{"formula": "magnesium tin oxide (MgSnO2)", "sg": "I4mm", "case": "+1% biaxial strain in the (100) plane, other dimensions held", "xc": "r2SCAN+D3(BJ)", "wavenumber of the lowest-lying optical phonon at the Brillouin zone centre (negative if imaginary) [cm⁻¹]": 216.6}
{"formula": "vanadium gallium fluoride (VGaF6)", "sg": "R-3", "case": "+1.5% biaxial strain in the (0001) plane", "xc": "PBEsol", "wavenumber of the lowest-lying optical phonon at the Brillouin zone centre (negative if imaginary) [cm⁻¹]": 108.3}
{"formula": "α-BiO5PbV", "xc": "PBEsol", "wavenumber of the lowest-lying optical phonon at the Brillouin zone centre (negative if imaginary) [cm⁻¹]": 42.29, "mean clamped-ion dielectric constant": 5.370, "n∞ (orientational average)": 2.317}
{"formula": "tungsten telluride (W3Te4)", "sg": "P63/m", "case": "-1.5% uniaxial strain along [1-100]", "xc": "PET-OMat-S (machine-learned potential)", "wavenumber of the lowest-lying optical phonon at the Brillouin zone centre (negative if imaginary) [cm⁻¹]": 49.20}